First-principles data

Task: estimate the r²SCAN+rVV10 shifted to the HSE06 gap result for Na3Sr3Sb2As in P-62m, no. 189.
Answer: index of refraction at 589 nm for light polarized perpendicular to the c-axis 3.63 and refractive index n in the crystallographic c direction at λ = 589 nm 3.58

Q: What does r²SCAN shifted to the HSE06 gap give for ScVIr2Sb2 in Pmn21?
A: The refractive index for 589 nm light polarised parallel to the a-axis is 5.70, the index of refraction along b at a wavelength of 589 nm is 5.37 and the refractive index n in the crystallographic c direction at λ = 589 nm is 5.56.

Q: What does r²SCAN shifted to the HSE06 gap give for AlTaO4 in P21/c?
A: The n at 589 nm along the indicatrix axis 25° from the crystallographic c axis is 2.03, the index of refraction along b at a wavelength of 589 nm is 2.06 and the 589 nm refractive index along an indicatrix axis inclined at 49° to a is 2.20.

Q: What does r²SCAN shifted to the HSE06 gap give for copper bismuth oxide in I4/mmm, no. 139?
A: The index of refraction at 589 nm for light polarized perpendicular to the c-axis is 3.37 and the refractive index n in the crystallographic c direction at λ = 589 nm is 2.50.

Task: estimate the r²SCAN shifted to the HSE06 gap result for lithium praseodymium tungstate in P-1, no. 2.
Answer: 589 nm refractive index along an indicatrix axis inclined at 44° to a 2.05, n at 589 nm along the indicatrix axis 22° from the crystallographic c axis 2.09 and 589 nm refractive index along an indicatrix axis inclined at 47° to a 2.13

Task: estimate the r²SCAN shifted to the HSE06 gap result for Cs2PtTeO6 in P-3m1.
Answer: index of refraction at 589 nm for light polarized perpendicular to the c-axis 1.80 and refractive index n in the crystallographic c direction at λ = 589 nm 2.12

Task: estimate the r²SCAN shifted to the HSE06 gap + SOC result for W2MoTe2Se4 in P3m1, no. 156.
Answer: index of refraction at 589 nm for light polarized perpendicular to the c-axis 4.60 and refractive index n in the crystallographic c direction at λ = 589 nm 3.41

Q: What does r²SCAN+rVV10 shifted to the HSE06 gap give for Tl2GeS3 in P-1, no. 2?
A: The 589 nm refractive index along an indicatrix axis inclined at 35° to a is 2.77, the 589 nm refractive index along an indicatrix axis inclined at 55° to a is 2.85 and the n at 589 nm along the indicatrix axis 26° from the crystallographic c axis is 3.06.

Task: estimate the r²SCAN shifted to the HSE06 gap result for rubidium bromate in R3m, no. 160.
Answer: index of refraction at 589 nm for light polarized perpendicular to the c-axis 1.84 and refractive index n in the crystallographic c direction at λ = 589 nm 1.61

Q: What does r²SCAN+rVV10 shifted to the HSE06 gap give for CsHg2Br5 in P21/m?
A: The index of refraction along b at a wavelength of 589 nm is 1.94, the refractive index at 589 nm normal to the ab plane is 2.05 and the refractive index for 589 nm light polarised parallel to the a-axis is 2.27.

Q: What does r²SCAN+rVV10 shifted to the HSE06 gap give for BaNdAuSe2S in Cmcm, no. 63?
A: The refractive index for 589 nm light polarised parallel to the a-axis is 3.01, the index of refraction along b at a wavelength of 589 nm is 2.92 and the refractive index n in the crystallographic c direction at λ = 589 nm is 2.94.

Task: estimate the r²SCAN shifted to the HSE06 gap result for TlTa3O6(SeO3)2 in P-3m1, no. 164.
Answer: index of refraction at 589 nm for light polarized perpendicular to the c-axis 2.13 and refractive index n in the crystallographic c direction at λ = 589 nm 1.95

Q: What does r²SCAN+rVV10 shifted to the HSE06 gap give for monoclinic MnSb2S4?
A: The n (λ = 589 nm, E nearly ⊥ ab) is 3.36, the 589 nm refractive index along an indicatrix axis inclined at 8° to a is 3.68 and the n(589 nm) at 8° from the b axis is 3.78.

Task: estimate the r²SCAN+rVV10 shifted to the HSE06 gap result for KHfH2Cl8 in P-1, no. 2.
Answer: n at 589 nm along the indicatrix axis 17° from the crystallographic c axis 1.70, n(589 nm) at 21° from the b axis 1.80 and 589 nm refractive index along an indicatrix axis inclined at 31° to a 2.68

Task: estimate the r²SCAN+U shifted to the HSE06 gap result for LiNi2AtO6 in R3, no. 146.
Answer: index of refraction at 589 nm for light polarized perpendicular to the c-axis 2.75 and refractive index n in the crystallographic c direction at λ = 589 nm 2.67

Task: estimate the r²SCAN+U shifted to the HSE06 gap result for Ni2Se3O8 in C2/c, no. 15.
Answer: 589 nm refractive index along an indicatrix axis inclined at 46° to a 1.90, index of refraction along b at a wavelength of 589 nm 1.92 and n at 589 nm along the indicatrix axis 35° from the crystallographic c axis 2.10

Task: estimate the r²SCAN shifted to the HSE06 gap result for LaZn3P3 in P63/m.
Answer: index of refraction at 589 nm for light polarized perpendicular to the c-axis 3.49 and refractive index n in the crystallographic c direction at λ = 589 nm 3.96

Q: What does r²SCAN+U shifted to the HSE06 gap give for Sr2FeNpO6 in P2_1/c, no. 14?
A: The n (λ = 589 nm, E nearly ⊥ ab) is 2.29, the 589 nm refractive index along an indicatrix axis inclined at 4° to a is 2.46 and the index of refraction along b at a wavelength of 589 nm is 2.47.

Task: estimate the r²SCAN shifted to the HSE06 gap result for chloromenite (Cu9O2(SeO3)4Cl6).
Answer: n at 589 nm along the indicatrix axis 24° from the crystallographic c axis 1.98, index of refraction along b at a wavelength of 589 nm 2.03 and 589 nm refractive index along an indicatrix axis inclined at 54° to a 2.10

Q: What does r²SCAN shifted to the HSE06 gap give for ZrSb(PO4)3 in R3c, no. 161?
A: The index of refraction at 589 nm for light polarized perpendicular to the c-axis is 1.66 and the refractive index n in the crystallographic c direction at λ = 589 nm is 1.65.

Q: What does r²SCAN shifted to the HSE06 gap give for SrNbSi2O7 in C2?
A: The n at 589 nm along the indicatrix axis 46° from the crystallographic c axis is 1.86, the index of refraction along b at a wavelength of 589 nm is 1.88 and the 589 nm refractive index along an indicatrix axis inclined at 37° to a is 1.93.

Q: What does r²SCAN shifted to the HSE06 gap + SOC give for scandium(III) telluride in R-3m, no. 166?
A: The index of refraction at 589 nm for light polarized perpendicular to the c-axis is 4.28 and the refractive index n in the crystallographic c direction at λ = 589 nm is 3.91.

Q: What does r²SCAN+rVV10 shifted to the HSE06 gap give for BaAsN in P-6m2, no. 187?
A: The index of refraction at 589 nm for light polarized perpendicular to the c-axis is 2.33 and the refractive index n in the crystallographic c direction at λ = 589 nm is 1.97.

Task: estimate the r²SCAN shifted to the HSE06 gap result for LiH3As2O7 in C2/m.
Answer: n at 589 nm along the indicatrix axis 13° from the crystallographic c axis 1.66, index of refraction along b at a wavelength of 589 nm 1.67 and 589 nm refractive index along an indicatrix axis inclined at 13° to a 1.69

Task: estimate the r²SCAN+rVV10 shifted to the HSE06 gap result for Mg2Al2Se3S2 in P-3m1.
Answer: index of refraction at 589 nm for light polarized perpendicular to the c-axis 2.40 and refractive index n in the crystallographic c direction at λ = 589 nm 2.42

Task: estimate the r²SCAN shifted to the HSE06 gap result for Ca3Be2TiSi2As6O20 in P-3c1.
Answer: index of refraction at 589 nm for light polarized perpendicular to the c-axis 1.89 and refractive index n in the crystallographic c direction at λ = 589 nm 1.85

Task: estimate the r²SCAN shifted to the HSE06 gap result for Li2CaPaF8 in I-4, no. 82.
Answer: index of refraction at 589 nm for light polarized perpendicular to the c-axis 1.48 and refractive index n in the crystallographic c direction at λ = 589 nm 1.51

Q: What does r²SCAN+rVV10 shifted to the HSE06 gap give for ZnAl2Cl8 in C2/m, no. 12?
A: The index of refraction along b at a wavelength of 589 nm is 1.70, the 589 nm refractive index along an indicatrix axis inclined at 40° to a is 1.73 and the n at 589 nm along the indicatrix axis 38° from the crystallographic c axis is 1.74.

Q: What does r²SCAN shifted to the HSE06 gap + SOC give for IrTe6Cl3 in R-3c, no. 167?
A: The index of refraction at 589 nm for light polarized perpendicular to the c-axis is 3.87 and the refractive index n in the crystallographic c direction at λ = 589 nm is 4.51.

Q: What does r²SCAN+rVV10 shifted to the HSE06 gap give for RbK2AlP2 in Ibam, no. 72?
A: The refractive index for 589 nm light polarised parallel to the a-axis is 2.96, the index of refraction along b at a wavelength of 589 nm is 2.83 and the refractive index n in the crystallographic c direction at λ = 589 nm is 2.74.

Q: What does r²SCAN+rVV10 shifted to the HSE06 gap give for RbPuSn2F8 in P2/m, no. 10?
A: The refractive index at 589 nm normal to the bc plane is 1.65, the index of refraction along b at a wavelength of 589 nm is 1.65 and the refractive index n in the crystallographic c direction at λ = 589 nm is 1.73.

Task: estimate the r²SCAN shifted to the HSE06 gap result for Eu3BiO7 in P-1, no. 2.
Answer: n at 589 nm along the indicatrix axis 9° from the crystallographic c axis 2.26, principal refractive index at 589 nm approximately along b* 2.36 and 589 nm refractive index along an indicatrix axis inclined at 11° to a 2.38